Crystal & Space group & Functional & Result & lab value \\
\hline
Mg$_{3}$Sn$_{4}$ & R$\bar{3}$m & r2SCAN & energy above the hull (EAH) 153 meV per atom; atomization energy per atom 2.61 eV per atom; total density of states (TDOS) at E$_{F}$ 0.42 per eV per atom; γ$_{bare}$ 6.93 mJ/(mol K²); crystal density 5.14 g cm⁻³; formation energy E$_{f}$ calculated with spin–orbit coupling (SOC) -0.015 eV per atom & - \\
YNb$_{2}$Ru$_{5}$B$_{2}$ & Cmmm & r2SCAN & energy above the hull (EAH) 0.0 meV per atom; atomization energy per atom 6.62 eV per atom; total density of states (TDOS) at E$_{F}$ 0.36 per eV per atom; γ$_{bare}$ 8.5 mJ/(mol K²); crystal density 9.59 g cm⁻³ & - \\
Nb$_{5}$AlAs$_{2}$ & I4/mcm & r2SCAN & energy above the hull (EAH) 0.0 meV per atom; atomization energy per atom 5.78 eV per atom; total density of states (TDOS) at E$_{F}$ 0.47 per eV per atom; γ$_{bare}$ 8.88 mJ/(mol K²); crystal density 7.99 g cm⁻³ & - \\
LaYPd$_{5}$Ge$_{2}$ & P4/mmm & r2SCAN & energy above the hull (EAH) 62 meV per atom; atomization energy per atom 4.86 eV per atom; total density of states (TDOS) at E$_{F}$ 0.37 per eV per atom; γ$_{bare}$ 7.83 mJ/(mol K²); crystal density 9.06 g cm⁻³ & - \\
YSc$_{3}$Fe$_{8}$ & R3m & r2SCAN & energy above the hull (EAH) 24 meV per atom; atomization energy per atom 4.56 eV per atom; total density of states (TDOS) at E$_{F}$ 0.85 per eV per atom; γ$_{bare}$ 24.1 mJ/(mol K²); crystal density 6.15 g cm⁻³ & - \\
Y$_{2}$PdCu$_{3}$Ge$_{4}$ & P$\bar{4}$m2 & r2SCAN & energy above the hull (EAH) 50 meV per atom; atomization energy per atom 4.53 eV per atom; total density of states (TDOS) at E$_{F}$ 0.31 per eV per atom; γ$_{bare}$ 7.3 mJ/(mol K²); crystal density 7.41 g cm⁻³ & - \\
HgGaSbTe & R3m & r2SCAN+rVV10 & energy above the hull (EAH) 29 meV per atom; atomization energy per atom 2.45 eV per atom; total density of states (TDOS) at E$_{F}$ 0.002 per eV per atom; γ$_{bare}$ 0.020 mJ/(mol K²); crystal density 6.88 g cm⁻³; formation energy E$_{f}$ calculated with spin–orbit coupling (SOC) -0.189 eV per atom & - \\
WMn$_{4}$Ru & F$\bar{4}$3m & r2SCAN & energy above the hull (EAH) 237 meV per atom; atomization energy per atom 4.39 eV per atom; total density of states (TDOS) at E$_{F}$ 0.80 per eV per atom; γ$_{bare}$ 11.34 mJ/(mol K²); crystal density 11.09 g cm⁻³; formation energy E$_{f}$ calculated with spin–orbit coupling (SOC) 0.141 eV per atom & - \\
tellurium (Te) & Pm$\bar{3}$m & r2SCAN+rVV10 & energy above the hull (EAH) 67 meV per atom; atomization energy per atom 2.44 eV per atom; total density of states (TDOS) at E$_{F}$ 0.54 per eV per atom; γ$_{bare}$ 1.27 mJ/(mol K²); crystal density 6.64 g cm⁻³; formation energy E$_{f}$ calculated with spin–orbit coupling (SOC) 0.061 eV per atom & Te (P3121): cohesive energy 197 kJ/mol (atomisation energy), density 6.237 g/cm³ (293 K); Te (amorphous): formation enthalpy 2.7 kcal/mol (298 K, relative to crystalline Te) \\
BaMg3Pt & Pm-3m & r2SCAN & energy above the hull (EAH) 33 meV per atom; atomization energy per atom 3.05 eV per atom; total density of states (TDOS) at E$_{F}$ 0.46 per eV per atom; γ$_{bare}$ 5.45 mJ/(mol K²); crystal density 4.92 g cm⁻³; formation energy E$_{f}$ calculated with spin–orbit coupling (SOC) -0.471 eV per atom & - \\
La3Pd6Zn2 & Im-3m & r2SCAN & energy above the hull (EAH) 36 meV per atom; atomization energy per atom 4.36 eV per atom; total density of states (TDOS) at E$_{F}$ 0.46 per eV per atom; γ$_{bare}$ 11.8 mJ/(mol K²); crystal density 8.74 g cm⁻³ & - \\
Cu$_{2}$MgAlTe$_{4}$ & I$\bar{4}$2m & r2SCAN+rVV10 & energy above the hull (EAH) 46 meV per atom; atomization energy per atom 3.41 eV per atom; total density of states (TDOS) at E$_{F}$ 0.62 per eV per atom; γ$_{bare}$ 11.76 mJ/(mol K²); crystal density 5.11 g cm⁻³; formation energy E$_{f}$ calculated with spin–orbit coupling (SOC) -0.427 eV per atom & - \\
Mn$_{2}$CuAl$_{3}$ & P4/mmm & r2SCAN & energy above the hull (EAH) 2 meV per atom; atomization energy per atom 3.82 eV per atom; total density of states (TDOS) at E$_{F}$ 0.36 per eV per atom; γ$_{bare}$ 5.04 mJ/(mol K²); crystal density 5.21 g cm⁻³ & - \\
Hf$_{2}$VPd$_{9}$ & P4/mmm & r2SCAN & energy above the hull (EAH) 0.0 meV per atom; atomization energy per atom 5.21 eV per atom; total density of states (TDOS) at E$_{F}$ 0.24 per eV per atom; γ$_{bare}$ 6.8 mJ/(mol K²); crystal density 12.25 g cm⁻³; formation energy E$_{f}$ calculated with spin–orbit coupling (SOC) -0.680 eV per atom & - \\
Y$_{5}$Au$_{4}$Al & P4/mmm & r2SCAN & energy above the hull (EAH) 44 meV per atom; atomization energy per atom 4.61 eV per atom; total density of states (TDOS) at E$_{F}$ 0.53 per eV per atom; γ$_{bare}$ 12.5 mJ/(mol K²); crystal density 9.03 g cm⁻³; formation energy E$_{f}$ calculated with spin–orbit coupling (SOC) -0.840 eV per atom & - \\
TaIrGa & P$\bar{6}$m2 & r2SCAN & energy above the hull (EAH) 28 meV per atom; atomization energy per atom 6.56 eV per atom; total density of states (TDOS) at E$_{F}$ 0.35 per eV per atom; γ$_{bare}$ 2.49 mJ/(mol K²); crystal density 15.99 g cm⁻³; formation energy E$_{f}$ calculated with spin–orbit coupling (SOC) -0.588 eV per atom & - \\